Computed values

Ir3Zn (Imm2) by r2SCAN -> Fermi-level density of states g(EF) in the presence of SOC 0.49 per eV per atom, cohesive energy with SOC 5.28 eV per atom
Ti5Sb3 (Pnma, orthorhombic) by r2SCAN -> Fermi-level density of states g(EF) in the presence of SOC 0.70 per eV per atom
ThCr2Si2-type SrPd2Sb2 by r2SCAN -> Fermi-level density of states g(EF) in the presence of SOC 0.36 per eV per atom
YbRh6P4 (P-6) by r2SCAN -> Fermi-level density of states g(EF) in the presence of SOC 1.23 per eV per atom